O13 Si3 Sr1 Y4 (#1) | DFT (r2SCAN) | conventional cell volume: 527.9 Å³ | number of formula units Z: 2
Ba1 Si2 (#160) | DFT (r2SCAN) | cell volume (hexagonal axes, Z = 3): 236.2 Å³
Be2 Mn1 (#194) | DFT-PBE | unit-cell volume: 102.0 Å³ | number of atoms in the cell: 12
Cu1 Rb1 Se1 (#194) | DFT (r2SCAN) | unit cell volume (6 atoms): 156.6 Å³ | volume per atom: 26.11 Å³
Co1 Ni1 Pd2 (#25) | DFT-PBEsol | unit cell volume: 50.64 Å³ | number of atoms in the cell: 4 | volume per atom: 12.66 Å³
Ca1 Pd2 Zn3 (#191) | DFT (r2SCAN) | volume of the unit cell (Z = 1): 103.6 Å³
Cd9 Cl26 Li1 Ti4 (#146) | r2SCAN+U+rVV10 | unit-cell volume (hexagonal axes): 2888 Å³ | number of formula units Z: 3 | volume per atom: 24.07 Å³
Ge3 N1 (#65) | rev-vdW-DF2 | unit cell volume (16 atoms): 575.6 Å³
Mo1 N2 Na4 S2 (#2) | hybrid DFT (HSE06) | volume of the unit cell: 369.5 Å³ | number of formula units Z: 2
MoCoRhCu (I-4m2) | hybrid DFT (HSE06) | unit cell volume: 100.4 Å³ | number of formula units Z: 2
C1 Ge1 Sn2 (#156) | MACE-MPA-0 (machine-learned potential) | cell volume: 177.4 Å³ | number of formula units Z: 2
CdCrTe2 (R3m) | DFT-PBEsol | conventional cell volume (hexagonal axes): 373.9 Å³ | number of atoms in the cell: 12